Calculated properties

a film of Mo(110) on TaN(10−11) (ε-TaN structure) was studied in r²SCAN+rVV10, where its work of separation equals 4.10 J/m², its work of adhesion (at most twice the metal's surface energy) equals 4.10 J/m², its contact angle equals 78 degrees and its spacing equals 1.49 Å. Within r²SCAN+rVV10, the Si(110)/YF3(010) interface, lattice match 2 is found to have a work of separation of 0.562 J/m², a shortest distance across of 1.71 Å and an interface dipole of 0.992 eV. a film of TiN(001) on Pt2Si(100) (ThH2 structure) was studied in r²SCAN+rVV10, where its work of separation equals 1.97 J/m², its work of adhesion (at most twice the metal's surface energy) equals 1.97 J/m², its contact angle equals 84 degrees and its spacing equals 2.07 Å. Within r²SCAN+rVV10, Fm-3m Ni(100) on P4/mmm MnPd(001) is found to have a work of separation of 4.09 J/m², a shortest distance across of 2.36 Å and a contact potential of 0.60 eV. I-42m Cu2HgSiTe4(110) on Pna21 BiInO3(010) was studied in r²SCAN+rVV10, where its work of separation equals 0.67 J/m² and its shortest distance across equals 1.88 Å. the Ba2CaWO6(112)/ZnTe(110) interface was studied in r²SCAN+rVV10, where its work of separation equals 0.77 J/m², its shortest distance across equals 1.90 Å and its interface dipole equals -0.95 eV. the Ba2PbO4(001)/KHgF3(110) interface was studied in r²SCAN+rVV10, where its work of separation equals 1.12 J/m², its shortest distance across equals 2.04 Å and its interface dipole equals -2.04 eV. Within r²SCAN+rVV10, the Ir(110)/Ga2Se3(010) interface (remark: this method failed a lab check: work of separation) is found to have a work of separation of 2.52 J/m². the AlSb(110)/RbSmS2(10-14) interface was studied in r²SCAN+rVV10, where its work of separation equals 0.506 J/m², its shortest distance across equals 2.35 Å and its interface dipole equals 1.58 eV. Within r²SCAN+rVV10, the tetragonal MoO2(101)/CoSi2(111) interface is found to have a work of separation of 1.97 J/m² and a shortest distance across of 1.68 Å. Within r²SCAN+rVV10, the TiAl3(101)/NbO2(101) interface (remark: this method failed a lab check: work of separation) is found to have a work of separation of 2.38 J/m². the Sb2Te3(0001)/PbS(111) interface was studied in r²SCAN+rVV10, where its work of separation equals 0.32 J/m² and its shortest distance across equals 3.50 Å. the Ag3PSe4(010)/KLuS2(0001) interface was studied in r²SCAN+rVV10, where its work of separation equals 0.36 J/m², its shortest distance across equals 3.38 Å and its interface dipole equals 2.42 eV. Within r²SCAN+rVV10, the BiOF(001)/Sr2Sn(100) interface is found to have a work of separation of 0.66 J/m² and a shortest distance across of 2.43 Å. Within r²SCAN+rVV10, a film of Pt(111) on Ca-terminated CaSnO3(010) (orthorhombic perovskite structure) (remark: this method failed a lab check: a work of adhesion's change between two substrates) is found to have a work of separation of 1.20 J/m², a work of adhesion (at most twice the metal's surface energy) of 1.20 J/m² and a contact angle of 115 degrees. the ZrC(100)/Cs2ZrCl6(100) interface was studied in r²SCAN+rVV10 (remark: this method failed a lab check: work of separation), where its work of separation equals 0.239 J/m².